- BaIrZn3 in P4/nmm: r2SCAN real part of the dielectric constant at a wavelength of 633 nm 6.5, ε2 at 633 nm 3.9